DFT results

Q: What does r2SCAN+rVV10 give for SnO (P4/ncc)?
A: The total spin moment is 0.00 μB/formula unit.

Task: estimate the DFT (r2SCAN) result for W3P (I-42m).
Answer: total spin moment 0.00 μB/formula unit

Q: What does DFT (r2SCAN) give for YMn3Hf3Ge6 (P6mm) (remark: doubtful: it relaxed to a cell whose proportions differ from the given one's by over 8%; another spin order may be lower)?
A: The total spin moment is 11.31 μB/formula unit.

Q: What does DFT (PBE) give for W2Co3Si (P63/mmc)?
A: The total spin moment is 0.00 μB/formula unit.

Q: What does DFT (r2SCAN) give for Ag2CuAsS4 (Pmn21)?
A: The total spin moment is 0.00 μB/formula unit.

Task: estimate the DFT (r2SCAN) result for Zr3CuN (Cmcm).
Answer: total spin moment 0.00 μB/formula unit

Task: estimate the DFT (PBEsol) result for CrNbVN3 (P-62m) (remark: another spin order may be lower).
Answer: total spin moment 1.00 μB/formula unit

Task: estimate the hybrid DFT (HSE06) result for Si5C2N4 (P63cm).
Answer: total spin moment 0.00 μB/formula unit

Task: estimate the DFT (r2SCAN) result for Mg6GaO8 (Fm-3m).
Answer: total spin moment 1.00 μB/formula unit

Q: What does DFT (r2SCAN) give for Be4PN2 (Fd-3m) (remark: the magnetic order is undecided)?
A: The total spin moment is 0.37 μB/formula unit.

Task: estimate the r2SCAN+U result for Ca2MnRuO6 (P21/c).
Answer: total spin moment 1.0 μB/formula unit

Q: What does rev-vdW-DF2 give for InSCl (R-3m)?
A: The total spin moment is 0.00 μB/formula unit.

Q: What does DFT (r2SCAN) give for CaHgGe (P63/mmc)?
A: The total spin moment is 0.00 μB/formula unit.

Task: estimate the r2SCAN+rVV10 result for MnTe3 (P21/c).
Answer: total spin moment 0.00 μB/formula unit

Q: What does optB86b-vdW+U give for AgErS2 (R-3m) (remark: another spin order may be lower)?
A: The total spin moment is 3.0 μB/formula unit.

Task: estimate the hybrid DFT (HSE06) result for Bi3InTa4O16 (P1).
Answer: total spin moment 0.00 μB/formula unit